Computed values

According to PBEsol, orthorhombic Ba₃SiO (Imma, no. 74) has a lowest optical phonon at the zone centre (negative if imaginary) of 12.81 cm⁻¹, a mean linear thermal expansion coefficient at 300 K of 11.92 10⁻⁶/K, a mean Grüneisen parameter at 300 K of 1.125, a heat capacity at constant pressure at 300 K of 121.15 J/(mol K) and an entropy at 298.15 K of 217.35 J/(mol K).

According to PBEsol+DMFT, the cubic RhIn₂ (111) surface (Fm3̄m, no. 225) (10.9 Å thick film) has an electronic heat capacity coefficient γ of 4.143 mJ/(mol K²).

According to r2SCAN, cubic Fe₁₅Co (Pm3̄m, no. 221) has an energy above hull of 3 meV/atom, a cohesive energy of 4.70 eV/atom, a states at Fermi level of 0.70 per eV per atom, an unenhanced Sommerfeld coefficient of 26.6 mJ/(mol K²) and a density of 8.00 g/cm³.

According to PBEsol+DMFT, tetragonal MoZn₃ (P4/mmm, no. 123) has an electronic heat capacity coefficient γ of 5.308 mJ/(mol K²).

According to PBEsol+DMFT, orthorhombic Co₃Cu₃Sn₂ (Pmmm, no. 47) (-2% axial strain in the [010] direction) has an electronic heat capacity coefficient γ of 35.352 mJ/(mol K²).

According to r2SCAN+rVV10, rhombohedral Ba₂Ni₂Rh (R3̄m, no. 166) has an energy above hull of 18 meV/atom, a cohesive energy of 4.12 eV/atom, a states at Fermi level of 0.51 per eV per atom, an unenhanced Sommerfeld coefficient of 5.95 mJ/(mol K²) and a density of 5.83 g/cm³.

Experimentally, Nd3Ni13B2 (P6/mmm) has a density of 8.41 g/cm³ (hexagonal). At the r2SCAN level, Nd3Ni13B2 (P6/mmm) shows an energy above hull of 3 meV/atom, a states at Fermi level of 0.52 per eV per atom, an unenhanced Sommerfeld coefficient of 21.8 mJ/(mol K²), a density of 8.64 g/cm³ and a net moment without 4f moments of 0.00 μB per formula unit.

According to r2SCAN, trigonal ordered LaCu₂Ga₀.₅Al₀.₅ (P3̄m1, no. 164) has an energy above hull of 38 meV/atom, a cohesive energy of 4.08 eV/atom, a states at Fermi level of 0.69 per eV per atom, an unenhanced Sommerfeld coefficient of 6.52 mJ/(mol K²) and a density of 6.63 g/cm³.

According to r2SCAN, monoclinic Zr₂W₄Al₃C₃ (C2/c, no. 15) has an energy above hull of 29 meV/atom, a cohesive energy of 6.82 eV/atom, a states at Fermi level of 0.45 per eV per atom, an unenhanced Sommerfeld coefficient of 12.7 mJ/(mol K²), a density of 10.13 g/cm³ and a formation energy with spin-orbit coupling of -0.397 eV/atom.

In the lab, Pt (Fm-3m) shows a Sommerfeld coefficient of 6.49 mJ/(mol K²) (fcc) and a plasma energy of 5.1 eV. According to r2SCAN, face-centered cubic platinum has a gap spread of 66 %, a London penetration depth of 28 nm, a coherence length of 240 nm, a Sommerfeld coefficient with phonon enhancement of 7.7 mJ/(K² mol of formula units), a states of both spins at Fermi level of 2.02 per eV per atom and a plasma energy of 8.9 eV.

At the r2SCAN level, orthorhombic ScPd₃Zn₂ (Cmmm, no. 65) shows an energy above hull of 15 meV/atom, a cohesive energy of 3.94 eV/atom, a states at Fermi level of 0.26 per eV per atom, an unenhanced Sommerfeld coefficient of 3.72 mJ/(mol K²) and a density of 9.11 g/cm³.

At the r2SCAN level, Ca2Co5Si4 (Fmmm) shows an energy above hull of 83 meV/atom, a cohesive energy of 4.64 eV/atom, a states at Fermi level of 0.32 per eV per atom, an unenhanced Sommerfeld coefficient of 8.4 mJ/(mol K²) and a density of 4.99 g/cm³.